crystal; functional; remark; result
Fd-3m Si(110) on Pna21 ZnSiN2(010); r²SCAN+rVV10; -; "W_sep 2.59 J m⁻²; d_min (film–substrate) 1.78 angstrom; interface dipole barrier 0.720 eV"
Nb2O5 (100) (C2/c) covered by ScPO4 (110) (I41/amd), coincidence cell 2; r²SCAN+rVV10; -; "W_sep 0.676 J m⁻²; d_min (film–substrate) 2.17 angstrom; interface dipole barrier -0.0389 eV"
NiS (11-20) (R3m) covered by PdTe (10-10) (P63/mmc); r²SCAN+rVV10; -; "W_sep 0.966 J m⁻²; d_min (film–substrate) 2.52 angstrom; work function of PdTe minus that of NiS -0.733 eV"
Rh (111) deposited on Ta-terminated tungsten carbide-structured TaN (10−11); r²SCAN+rVV10; this method failed its lab check; "W_sep 5.27 J m⁻²; work of adhesion Wad (at most 2γ_metal) 5.27 J m⁻²; Young contact angle θY 13 deg"
Im-3m Nb(110) on P63mc AlN(10-10); r²SCAN+rVV10; this method failed a lab check: work of separation; W_sep 2.74 J m⁻²
AgAlTe2 (110) (I-42d) covered by PbCl2 (101) (Pnma); r²SCAN+rVV10; -; "W_sep 0.477 J m⁻²; d_min (film–substrate) 2.25 angstrom; interface dipole barrier -0.928 eV"
Bi12SiO20 (110) (I23) covered by Nb (110) (Im-3m); r²SCAN+rVV10; this method failed a lab check: work of separation; W_sep 3.56 J m⁻²
I4/mmm Na2HgO2(001) on Fm-3m MgS(100), fit 2; r²SCAN+rVV10; -; "W_sep 0.339 J m⁻²; d_min (film–substrate) 1.98 angstrom; interface dipole barrier -1.16 eV"
P-4m2 HgCdTe2(112) [zincblende (110)] on P-4m2 CdZnTe2(112) [zincblende (110)], fit 4; r²SCAN+rVV10; -; "W_sep 0.71 J m⁻²; closest approach of atoms across the junction 2.64 angstrom; interface dipole potential step -0.10 eV"
SrSe (100) (Fm-3m) covered by TaMoN (001) (P4/nmm); r²SCAN+rVV10; this method failed a lab check: work of separation; W_sep 0.749 J m⁻²
Li (110) deposited on 4H-structured SiC (11−20); r²SCAN+rVV10; this method failed its lab check; "W_sep 2.22 J m⁻²; work of adhesion Wad (at most 2γ_metal) 1.10 J m⁻²; Young contact angle θY 0 deg"
Li3Sb (100) (Fm-3m) covered by Sr2Sn (100) (Pnma); r²SCAN+rVV10; -; "W_sep 1.21 J m⁻²; d_min (film–substrate) 2.76 angstrom; interface dipole barrier -0.05 eV"
P-6m2 TaN(10-10) on P63/mmc CuAlO2(10-10); r²SCAN+rVV10; this method failed a lab check: work of separation; W_sep 1.18 J m⁻²
Ag2BaSnS4 (100) (I222) covered by MgI2 (0001) (P-3m1); r²SCAN+rVV10; -; "W_sep 0.181 J m⁻²; d_min (film–substrate) 3.74 angstrom; interface dipole barrier -0.263 eV"
P21/c ZrO2(11-1) on P212121 Rb2S5(001); r²SCAN+rVV10; -; "W_sep 0.50 J m⁻²; d_min (film–substrate) 2.65 angstrom; interface dipole barrier 1.24 eV"
Fd-3m YRh2(111) on P-3m1 Ta2C(0001); r²SCAN+rVV10; -; "W_sep 4.09 J m⁻²; d_min (film–substrate) 2.63 angstrom; work function of YRh2 minus that of Ta2C -1.70 eV"
HfTe2 (0001) (P-3m1) covered by ZrTe3 (001) (P21/m); r²SCAN+rVV10; -; "W_sep 0.294 J m⁻²; d_min (film–substrate) 3.82 angstrom; work function of ZrTe3 minus that of HfTe2 0.318 eV"
Pna21 CdP2(100) on Fd-3m La2Zr2O7(110); r²SCAN+rVV10; -; "W_sep 0.58 J m⁻²; d_min (film–substrate) 2.20 angstrom; interface dipole barrier 0.82 eV"
ZrOS (100) (P213) covered by ErAs (100) (Fm-3m); r²SCAN+rVV10; this method failed a lab check: work of separation; W_sep 1.57 J m⁻²
TaRuSb (110) (F-43m) covered by AgAlS2 (101) (I-42d); r²SCAN+rVV10; -; "W_sep 1.72 J m⁻²; d_min (film–substrate) 2.45 angstrom; interface dipole barrier 0.33 eV"
HfGeTe4 (010) (Cmc21) covered by Co2FeGa (110) (Fm-3m); r²SCAN+rVV10; this method failed a lab check: work of separation; W_sep 0.95 J m⁻²
InVO4 (011) (Cmcm) covered by Dy (10-10) (P63/mmc); r²SCAN+rVV10; this method failed a lab check: work of separation; W_sep 4.09 J m⁻²
RbCl (100) (Fm-3m) covered by MgTe2 (100) (Pa-3); r²SCAN+rVV10; -; "W_sep 0.215 J m⁻²; d_min (film–substrate) 2.45 angstrom; interface dipole barrier 1.19 eV"
NaCl (100) (Fm-3m) covered by Pd (100) (Fm-3m); r²SCAN+rVV10; this method failed a lab check: work of separation; W_sep 0.667 J m⁻²
Ge (100) (Fd-3m) covered by SrSe (100) (Fm-3m); r²SCAN+rVV10; -; "W_sep 0.588 J m⁻²; d_min (film–substrate) 2.67 angstrom; interface dipole barrier -1.51 eV"
Fm-3m Al(111) on Cmc21 Mg2PN3(100), fit 2; r²SCAN+rVV10; this method failed a lab check: work of separation; W_sep 1.35 J m⁻²
Fm-3m ZrO2(111) on F-43m GaN(110); r²SCAN+rVV10; -; "W_sep 1.96 J m⁻²; d_min (film–substrate) 1.87 angstrom; interface dipole barrier -0.18 eV"
RhSi (110) (P213) covered by Ti2Se (100) (Pnnm); r²SCAN+rVV10; -; "W_sep 3.17 J m⁻²; d_min (film–substrate) 2.41 angstrom; work function of Ti2Se minus that of RhSi -1.24 eV"
F-43m AlP(110) on Ia-3 Y2O3(110); r²SCAN+rVV10; -; "W_sep 2.09 J m⁻²; d_min (film–substrate) 1.79 angstrom; interface dipole barrier 3.26 eV"
Ca2Sn (100) (Pnma) covered by CaSb2O6 (11-20) (P-31m); r²SCAN+rVV10; -; "W_sep 3.18 J m⁻²; d_min (film–substrate) 2.11 angstrom; interface dipole barrier 2.84 eV"
Al (110) (Fm-3m) covered by K (110) (Im-3m), coincidence cell 3; r²SCAN+rVV10; -; "W_sep 0.815 J m⁻²; d_min (film–substrate) 3.40 angstrom; work function of K minus that of Al -1.82 eV"
WC (10-10) (P-6m2) covered by Ni3P (110) (I-4); r²SCAN+rVV10; -; "W_sep 3.33 J m⁻²; d_min (film–substrate) 1.94 angstrom; work function of Ni3P minus that of WC -0.62 eV"